Simulation summary

Q: What does r²SCAN+rVV10 give for CoInTiS3 (P2_1/m)?
A: The magnetization M is 0.0 Bohr magnetons per atom.

Task: estimate the r²SCAN+U result for Sr16MgCo7Nb8O48 (R-3) (remark: the magnetic order is undecided).
Answer: magnetization M 0.0 Bohr magnetons per atom

Task: estimate the PBEsol+SOC result for Na2MnS2 (Ibam) (remark: not the ground state).
Answer: magnetization M 1.0 Bohr magnetons per atom

Task: estimate the r²SCAN+U result for Ag2GaCrO4 (P2/m).
Answer: magnetization M 0.0 Bohr magnetons per atom

As measured, Mn3Ga (D0_22, I4/mmm) has a saturation moment per atom of 0.1 μB.
Q: What does PBEsol give for Mn3Ga (Pm-3m)?
A: The magnetization M is 1.1 Bohr magnetons per atom.

Task: estimate the r2SCAN result for Sc2(SO4)3 (R-3c).
Answer: magnetization M 0.0 Bohr magnetons per atom

Q: What does r²SCAN+rVV10 give for Sr2Sb (P4/nmm)?
A: The magnetization M is 0.0 Bohr magnetons per atom.

Task: estimate the r²SCAN+rVV10 result for CuInNpSe3 (Cmcm).
Answer: magnetization M 0.0 Bohr magnetons per atom

Q: What does r2SCAN give for MgTi2Pd3 (P4/mmm)?
A: The magnetization M is 0.0 Bohr magnetons per atom.

Q: What does r2SCAN give for Cu3Mn3Se8 (R-3m)?
A: The magnetization M is 0.6 Bohr magnetons per atom.

Q: What does r2SCAN give for La2AuGe (Fm-3m)?
A: The magnetization M is 0.2 Bohr magnetons per atom.

Q: What does PBEsol+SOC give for VFeNi2 (P4/mmm) (remark: doubtful)?
A: The magnetization M is 0.2 Bohr magnetons per atom.